Simulation summary

According to r²SCAN, a (10-14) slab of HfTiC2 (hafnium titanium carbide) (R-3m) (remark: on (10−14), N next to Hf, H to C and Hf) has a r2SCAN activation energy for dissociation of adsorbed NH3 of 0.88 eV and an ETS(NH3 dissociation, r²SCAN) of -0.03 eV.

According to r²SCAN, a (10-10) slab of Sc2InS (scandium indium sulfide) (P6_3/mmc) (remark: on (10−10), next to Sc) has a r2SCAN activation energy for dissociation of adsorbed NH3 of 0.90 eV and an ETS(NH3 dissociation, r²SCAN) of -0.137 eV.